r2SCAN+rVV10 gives TlTcH2Br8 [C2/m, #12] a magnetic moment of 0.00 μB per formula unit. r2SCAN+U gives CsCoO2 [Cmcm] a magnetic moment of 0.00 μB per formula unit. r2SCAN+rVV10 predicts that Ta4W [I4/m, #87] has a magnetic moment of 0.00 μB per formula unit. r2SCAN predicts that MnV2Se4 [C2/m] has a magnetic moment of 0.00 μB per formula unit. r2SCAN predicts that Mg3Rh5B2 [P4/mbm, #127] has a magnetic moment of 0.00 μB per formula unit. r2SCAN+rVV10 predicts that cubic antiperovskite La3AlN has a magnetic moment of 0.00 μB per formula unit. r2SCAN gives Mn2CuSnGe [Pmma, #51] a magnetic moment of 0.00 μB per formula unit. r2SCAN gives Mg2Si2As3P [C2] a magnetic moment of 0.00 μB per formula unit.